Computed values

monoclinic CrAl4Cu8GeO14 (#8) was studied in DFT-r2SCAN, where its total spin moment equals 0.00 μB/formula unit.
Within TASK, orthorhombic CrVZr2Ge2 (#71) (remark: another spin order may be lower) is found to have a total spin moment of 5.33 μB/formula unit.
triclinic Fe2AgO4 (#2) was studied in DFT-r2SCAN, where its total spin moment equals 2.00 μB/formula unit.
Within DFT-r2SCAN, orthorhombic GaMoSi (#43) is found to have a total spin moment of 0.00 μB/formula unit.
hexagonal AlRe3Hf2 (#194) was studied in DFT-r2SCAN, where its total spin moment equals 0.00 μB/formula unit.
Within optB86b-vdW, Sc2CoRu2Ir (C2/m) (remark: another spin order may be lower) is found to have a total spin moment of 0.70 μB/formula unit.
Within DFT-r2SCAN, rhombohedral Ag2CsF6 (#148) is found to have a total spin moment of 0.00 μB/formula unit.
CeMo2Si2C (P4/mmm) was studied in DFT-PBEsol, where its total spin moment equals 0.00 μB/formula unit.